DFT results

Formula & Space group & Method & Total magnetic moment per atom [μB per atom] \\
\hline
rhombohedral MnAg$_{7}$O$_{2}$ & R-3m & r2SCAN & 0.0 \\
tetragonal HfGe$_{2}$O$_{6}$ & P4$_{2}$/mnm & r2SCAN & 0.0 \\
orthorhombic CsTaB$_{2}$O$_{6}$ & Pmn2$_{1}$ & HSE06 & 0.0 \\
scheelite-type silver perrhenate & - & PBE & 0.0 \\
tetragonal BeAl$_{2}$S$_{4}$ & I-42m & r2SCAN & 0.0 \\
tetragonal Re$_{3}$Be$_{2}$Al & P4/mmm & r2SCAN & 0.0 \\
orthorhombic HfGe$_{2}$Te$_{4}$Se & Cmcm & r²SCAN+rVV10 & 0.0 \\
Cs2CdGeI6 & Pm & r2SCAN & 0.0 \\